r²SCAN predicts that ZnCuLaGe₂ [#119] has a theoretical density of 7.293 g/cm^3, a ⟨dNN⟩ of 2.662 angstrom, a lattice parameter a of 4.263 angstrom, a lattice parameter c of 10.35 angstrom and an avg. NN distance at the La site (16 neighbors) of 3.310 angstrom.

r2SCAN+rVV10 gives ordered Ga₀.₅Al₀.₅Sb₀.₅As₀.₅ [#160] an average self-force constant of Ga of 122 N/m, an average self-force constant of Al of 164 N/m, an average self-force constant of Sb of 169 N/m and an average self-force constant of As of 149 N/m.

r²SCAN predicts that La2AuGe3 [C2/m] has a real part of the dielectric constant at a wavelength of 633 nm of 4.2 and an imaginary dielectric function ε2(633 nm) of 20.

r²SCAN predicts that a neutral vacancy on the sulfur sublattice (V_S) in AlCdSbS [#160] has a total magnetic moment difference (cell with one vacancy minus perfect cell) of 0.00 μB.

HSE gives HgNa₃F₇ [#8] a highest Hg on-site moment magnitude within atom-centered spheres of 0.56 μB and a highest F on-site moment magnitude within atom-centered spheres of 0.25 μB.

r2SCAN+U+rVV10 gives In₂Mn₃F₈ [#12] a slope of ω(P) for the highest-energy phonon of 4.5 cm-1/GPa, a −∂ln ν/∂ln V for the topmost phonon mode of 0.19, a minimum of −∂ln ωi/∂ln V over modes with ωi ≥ 50 cm-1 of -1.0 and a modulus of volume elasticity of 17 GPa.

r²SCAN predicts that Eu2Si5N8 [Pmn21] has a magnetic polarization J of 0.90 T.

r²SCAN gives AuCuPd [#63] a mean imaginary part of the interband dielectric function from 800 to 2500 nm of 21.

r2SCAN and r2SCAN+rVV10 gives GaSiSe [#166] a highest polar LO phonon frequency of 346 cm^-1.

LAK gives SnHf₂S₃Se₃ [#156] (remark: doubtful: it includes the strain energy of another functional's geometry) an E_form of -1.21 eV/atom.

r2SCAN+U gives MnZnCa₂O₅ [#36] an average spin moment per Mn atom including induced moments of 3 μB.

r2SCAN+rVV10 predicts that ZnGdCsSe₃ [#63] (T = 300 K) has a phonon thermal conductivity in the a direction inside one 100 nm grain of 1.9 W/(m·K), a phonon thermal conductivity in the b direction inside one 100 nm grain of 0.49 W/(m·K) and a lattice contribution to the thermal conductivity along c within one grain of size 100 nm of 1.1 W/(m·K).

r2SCAN+rVV10 gives tellurium(IV) oxide [#61] a layer thickness between outermost atomic planes of 3.97 angstrom, a bulk interlayer spacing of 6.08 angstrom and a min. interlayer contact length of 3.12 angstrom.

HSE gives silver(I) hexafluoroarsenate [#148] an ε∞ of 2.13, an optical index n of 1.46, a birefringence of 0.012, a below-bandgap Fresnel reflectance of 0.035 and an electronic polarizability αe of 7.31 Å³ per formula unit.

r²SCAN predicts that PtK₂O₂ [#36] has a K 3p PDOS per atom integrated over occupied states of 5.9, a centroid of the occupied K 3p PDOS (E_VBM = 0) of -14.31 eV, a Pt 5d PDOS per atom integrated over occupied states of 8.4, a centroid of the occupied Pt 5d PDOS (E_VBM = 0) of -2.66 eV, an O 2p PDOS per atom integrated over occupied states of 5.1 and a centroid of the occupied O 2p PDOS (E_VBM = 0) of -3.72 eV.

r2SCAN+rVV10 predicts that MgPb₄Se₅ [#79] has a theoretical density of 7.53 g/cm^3, an energy above the lowest-energy combination of other phases of 32 meV atom⁻¹ and a cohesive energy of 3.56 eV/atom.

r²SCAN gives Ta₅Ti [#11] an electronic density of states N(EF) with SO coupling of 1.42 per eV per atom and an atomization energy per atom with SOC of 7.00 eV/atom.

r²SCAN gives Ba₃B₆O₁₁F₂ [#4] a mean Ba Bader volume of 24.0 Å³, a mean B Bader volume of 1.3 Å³, a mean O Bader volume of 13.7 Å³ and a mean F Bader volume of 17.6 Å³.

r²SCAN gives Zr2Sb [I4/mmm] an average self-force constant of Zr of 139 N/m and an average self-force constant of Sb of 165 N/m.

r²SCAN gives Ni₈SiP₂ [#71] (remark: metallic, and in good metals electrons carry most of the heat) a K/G of 2.76, a longitudinal speed of sound of 6.35 km s⁻¹, a shear-wave speed cs of 3.14 km s⁻¹, a vm of 3.52 km s⁻¹, a characteristic Debye temperature Θ of 476 K and a minimal lattice thermal conductivity (k_min) of 1.4 W/(m·K).

r2SCAN+rVV10 predicts that a-In₀.₇₁Sn₀.₂₉O₁.₆₄₅ (remark: a learned potential made the glass) has a mass per unit volume of 6.83 g/cm^3.

GW (G0W0 from PBE) predicts that HgRb₂Se₂ [#139] has a computed band gap Eg of 3.35 eV.

r²SCAN gives Sc₂YCaS₄ [#10] a mean Ca Bader volume of 12.5 Å³, a mean Y Bader volume of 15.1 Å³, a mean Sc Bader volume of 11.1 Å³ and a mean S Bader volume of 26.8 Å³.

MACE-MPA-0 (machine-learned potential) predicts that Cu₃V [#194] (remark: not the ground state) has a bulk elastic modulus of 131 GPa.